Calculations on Sr4Pt2Al3 in C2/m with DFT-r2SCAN yield a plasma frequency of 2.87 eV, a rms Fermi velocity of 4.67 ×10⁵ m/s, a resistivity times mean free path of 30.9 ×10⁻¹⁶ Ω m², a lowest plasma frequency of 2.29 eV, a highest plasma frequency of 3.65 eV and a resistivity times mean free path along best axis of 21.5 ×10⁻¹⁶ Ω m².

Calculations on WSnCu$_{6}$Se$_{4}$S$_{4}$ in Imm2 with DFT-r2SCAN yield a lowest optical phonon at the zone centre (negative if imaginary) of 48.64 cm⁻¹.

With DFT-r2SCAN, we obtain for AlCr$_{4}$B$_{6}$ MAB phase a formation energy of -0.37 eV per atom.

Calculations on Ir$_{9}$NbZr$_{2}$ in P4/mmm with DFT-r2SCAN yield a quadrupole coupling size (Nb) of 5.92 MHz and a highest NQR line (Nb) of 0.987 MHz.